C$_{18}$H$_{32}$N$_{4}$O$_{4}$ (space group P$\bar{1}$, No. 2)
functional: r2SCAN+rVV10
effective electron mass along a direction 2° from [010]: 4.9 mₑ
effective electron mass along a*: 40 mₑ

C$_{5}$H$_{9}$N$_{3}$ (space group P2$_{1}$/c, No. 14)
functional: r2SCAN+rVV10 shifted to the HSE06 gap
n (λ = 589 nm, E at 7° to c): 1.62
refractive index n$_{b}$ at 589 nm: 1.76
refractive index at 589 nm nearly parallel to a*: 1.79

BaAlAs2 (space group Immm)
functional: r2SCAN+rVV10
colour parameter L*: 60
colour parameter a*: 6
CIE b*: 0.00
chroma (C*$_{ab}$): 6

InF$_{3}$ (space group R$\bar{3}$c, No. 167), NSP calculation
functional: r2SCAN+U
E$_{form}$: -2.82 eV/atom
experiment: InF3 (R-3c): formation enthalpy = -1189 kJ/mol

Ga$_{4}$SnSb$_{2}$Te (space group I$\bar{4}$2m, No. 121)
functional: r²SCAN
crystal density: 5.43 g cm⁻³
decomposition energy (negative if stable): 18 meV per atom
E$_{coh}$ per atom: 2.96 eV/atom

Co$_{3}$Ga$_{2}$ (space group R$\bar{3}$m, No. 166), double counting: fixed, bands: pbesol, kelvin: 600
functional: PBEsol+DMFT at 600 K with a fixed double counting
smaller of the magnetic-ion shares of the valence and conduction band edge states in DMFT, taken as 0 when no gap exists or a wide band sets it: 0.00 %

PbYGaCl$_{6}$ (space group P4$_{2}$nm, No. 102)
functional: r2SCAN+rVV10
absolute value of the nuclear quadrupole coupling constant of gallium: 2.24 MHz
highest ν$_{NQR}$(Ga): 1.22 MHz

ordered SrMg$_{0.5}$Cd$_{1.5}$SbBi (space group Cm, No. 8)
functional: r²SCAN
crystal density: 6.309 g cm⁻³
mean nearest-neighbor separation: 3.012 angstrom
a: 17.92 angstrom
lattice parameter b: 4.791 angstrom
lattice parameter c: 8.288 angstrom
angle β between the conventional lattice vectors a and c: 117.5 degrees

ordered TiIn$_{0.2}$Ga$_{0.8}$ (space group P4/mmm, No. 123)
functional: r²SCAN
electric field gradient V$_{zz}$ at In: -10.8 ×10²¹ V/m²
electric field gradient asymmetry η at the indium nucleus: 0.00
absolute value of the nuclear quadrupole coupling constant of indium: 202 MHz
highest ν$_{NQR}$(In): 33.6 MHz

C$_{3}$H$_{8}$BrNPd (space group P2$_{1}$/c, No. 14)
functional: r2SCAN+rVV10
CBM effective mass: 1.30 mₑ

Ba2Pd6As3 (space group P-62m)
functional: r²SCAN
density of states at the Fermi level: 0.24 per eV per atom

chalcopyrite AgGaS2 (space group I-42d), S vacancy
functional: r2SCAN with HSE06 band edges
ZPL (h⁺ capture at q = -1): 1.73 eV
lattice reorganization energy λ (h⁺ capture, initial q = -1): 0.30 eV
average phonon energy ⟨ħω⟩ for hole trapping at a defect of charge -1: 27 meV
lower bound on the Huang–Rhys factor S for hole capture in charge state -1: 11.2
classical hole capture barrier (q = -1): 1.69 eV
PL band maximum ħω_max for radiative capture of a VBM hole in charge state -1: 1.43 eV